First-principles data

We ran r²SCAN + spin-orbit coupling on electron transport in PbBrCl [Pnma] and found that its Seebeck coefficient at 600 K (doping 1e+18 per cm³) is -740 μV/K, its Seebeck coefficient at 600 K (doping 1e+19 per cm³) is -541 μV/K, its Seebeck coefficient at 600 K (doping 1e+20 per cm³) is -344 μV/K and its Seebeck coefficient at 600 K (doping 1e+21 per cm³) is -158 μV/K.

We ran r²SCAN + spin-orbit coupling on electron transport in CoPSe [Pbca] (remark: The undoped crystal's own electrons and holes change the coefficient by 10 μV/K or more up to 10¹⁹ per cm³ at 900 K, and the second set's often at heavier doping and lower temperature too. Those values hang on the gap, and on giving electrons and holes the same relaxation time. r2SCAN usually makes a gap too narrow) and found that its Seebeck coefficient at 600 K (doping 1e+18 per cm³) is -679 μV/K, its Seebeck coefficient at 600 K (doping 1e+19 per cm³) is -486 μV/K, its Seebeck coefficient at 600 K (doping 1e+20 per cm³) is -296 μV/K and its Seebeck coefficient at 600 K (doping 1e+21 per cm³) is -148 μV/K.

When electron transport in SrCaSn2Te4 [P2/m] is calculated with HSE06 + spin-orbit coupling, the Seebeck coefficient at 600 K (doping 1e+18 per cm³) is -475 μV/K, the Seebeck coefficient at 600 K (doping 1e+19 per cm³) is -287 μV/K, the Seebeck coefficient at 600 K (doping 1e+20 per cm³) is -152 μV/K and the Seebeck coefficient at 600 K (doping 1e+21 per cm³) is -75 μV/K.

When holes in In2AlP3 [I-4m2] is calculated with r²SCAN + spin-orbit coupling, the Seebeck coefficient at 600 K (doping 1e+18 per cm³) is 604 μV/K, the Seebeck coefficient at 600 K (doping 1e+19 per cm³) is 407 μV/K, the Seebeck coefficient at 600 K (doping 1e+20 per cm³) is 224 μV/K and the Seebeck coefficient at 600 K (doping 1e+21 per cm³) is 96 μV/K.

We ran HSE06 + spin-orbit coupling on electrons in Ruddlesden-Popper Sr2SnO4 [I4/mmm] and found that its Seebeck coefficient at 600 K (doping 1e+18 per cm³) is -451 μV/K, its Seebeck coefficient at 600 K (doping 1e+19 per cm³) is -257 μV/K and its Seebeck coefficient at 600 K (doping 1e+20 per cm³) is -96 μV/K.

We ran r²SCAN + spin-orbit coupling on p-type transport in BaAgSF [P4/nmm] and found that its Seebeck coefficient at 600 K (doping 1e+18 per cm³) is 693 μV/K, its Seebeck coefficient at 600 K (doping 1e+19 per cm³) is 495 μV/K, its Seebeck coefficient at 600 K (doping 1e+20 per cm³) is 296 μV/K and its Seebeck coefficient at 600 K (doping 1e+21 per cm³) is 104 μV/K.

We ran HSE06 + spin-orbit coupling on electron transport in PtTi3S8 [R-3m] and found that its Seebeck coefficient at 600 K (doping 1e+18 per cm³) is -627 μV/K, its Seebeck coefficient at 600 K (doping 1e+19 per cm³) is -438 μV/K, its Seebeck coefficient at 600 K (doping 1e+20 per cm³) is -258 μV/K and its Seebeck coefficient at 600 K (doping 1e+21 per cm³) is -139 μV/K.

When p-type transport in Zr2N2Se [P6_3/mmc] is calculated with r²SCAN + spin-orbit coupling (remark: The undoped crystal's own electrons and holes change the coefficient by 10 μV/K or more up to 10¹⁸ per cm³ at 600 K and up to 10¹⁹ at 900 K, and the second set's often at heavier doping and lower temperature too. Those values hang on the gap, and on giving electrons and holes the same relaxation time. r2SCAN usually makes a gap too narrow), the Seebeck coefficient at 600 K (doping 1e+18 per cm³) is 524 μV/K, the Seebeck coefficient at 600 K (doping 1e+19 per cm³) is 341 μV/K, the Seebeck coefficient at 600 K (doping 1e+20 per cm³) is 172 μV/K and the Seebeck coefficient at 600 K (doping 1e+21 per cm³) is 71 μV/K.